Calculated properties

Formula & Theory & Acceptor level [eV] \\
\hline
solid solution of 15 mol% MoSe2 in WSe2, Nb-doped at a level of 10^20.67 cm⁻³, after growth at 1075 °C with anion share 0.84 & HSE06 with PBEsol spin-orbit shift & 0.141 \\